{"compound": "AlB2-type ZrB₂", "method": "PBEsol", "ρλ figure of merit for c-axis transport [10⁻¹⁶ Ω m²]": 24.61}
{"compound": "NaSnSi", "space_group": "P4/nmm", "system": "on the lattice of NaAlSi", "method": "r2SCAN", "ρλ figure of merit for c-axis transport [10⁻¹⁶ Ω m²]": 21.17}
{"compound": "LaGeSi", "space_group": "P63/mmc", "method": "r2SCAN", "ρλ figure of merit for c-axis transport [10⁻¹⁶ Ω m²]": 13.27}
{"compound": "beta-LiAl", "space_group": "No. 227", "system": "+2% biaxial strain in the (001) plane", "method": "r2SCAN", "ρλ figure of merit for c-axis transport [10⁻¹⁶ Ω m²]": 76.82, "E_strain [meV atom⁻¹]": 2.867, "mean in-plane stress σ∥ (positive = tensile) [GPa]": 1.428}
{"compound": "L1₁-ordered PtCu", "system": "at 15 GPa", "method": "r2SCAN", "ρλ figure of merit for c-axis transport [10⁻¹⁶ Ω m²]": 14.62}
{"compound": "Ta₂Si", "space_group": "No. 140", "system": "at 16 GPa", "method": "r2SCAN", "ρλ figure of merit for c-axis transport [10⁻¹⁶ Ω m²]": 15.11}
{"compound": "B1 ScAs", "system": "+1.2% biaxial strain in the (001) plane", "method": "r2SCAN", "ρλ figure of merit for c-axis transport [10⁻¹⁶ Ω m²]": 54.28, "E_strain [meV atom⁻¹]": 4.045, "mean in-plane stress σ∥ (positive = tensile) [GPa]": 2.533}
{"compound": "TaVWC₂", "space_group": "No. 160", "system": "on the lattice of HfVWC2", "method": "PBEsol", "ρλ figure of merit for c-axis transport [10⁻¹⁶ Ω m²]": 6.780}
{"compound": "ZrMoC", "space_group": "I41md", "system": "on the lattice of TiMoC", "method": "PBEsol", "ρλ figure of merit for c-axis transport [10⁻¹⁶ Ω m²]": 26.36}
{"compound": "AuPd₂InSn₂", "space_group": "No. 164", "method": "PBEsol", "ρλ figure of merit for c-axis transport [10⁻¹⁶ Ω m²]": 10.77}
{"compound": "TiMoN", "space_group": "No. 109", "method": "PBEsol", "ρλ figure of merit for c-axis transport [10⁻¹⁶ Ω m²]": 19.92, "G_VRH [GPa]": 92.71, "Hill Young's modulus EH [GPa]": 240.9, "elastic constant C11 [GPa]": 459.3, "elastic constant C12 [GPa]": 202.1, "elastic constant C13 [GPa]": 134.9}
{"compound": "CsAu₂", "space_group": "No. 191", "method": "PBEsol", "ρλ figure of merit for c-axis transport [10⁻¹⁶ Ω m²]": 216.9}